DFT results

- CaCo₂SiGa (I4mm): BEEF-vdW cell volume V 160.6 Å³, number of formula units Z 2
- Pt₆ZnSb (Fm3̄m): r²SCAN cell volume V (32 atoms) 500.6 Å³
- Al₅N₄ (R3̄m): rVV10 cell volume V (hexagonal axes, Z = 3) 254.9 Å³
- K₃CuGe₄ (Pmmn): r²SCAN cell volume V 466.7 Å³, number of formula units Z 2
- AgCuAl2 (Pmm2): PET-MAD-S 1.6 (machine-learned potential) cell volume V (4 atoms) 59.94 Å³
- PbSc₂ZrO₆ (R32): MACE-MPA-0 (machine-learned potential) cell volume V (hexagonal axes, Z = 3) 394.6 Å³
- Ta₄Pd₅Pt (Cmmm): HSE12 cell volume V (Z = 2) 316.0 Å³
- rock-salt barium sulphide (Fm3̄m): revTPSS cell volume V (Z = 4) 263.9 Å³